2H-MoS2 (P63/mmc) by r²SCAN+rVV10 => specific heat capacity at 300 K 0.392 kJ/(kg K)
beryllium diphosphide (BeP2) (C2/c, no. 15) by DFT-r2SCAN => specific heat capacity at 300 K 0.776 kJ/(kg K)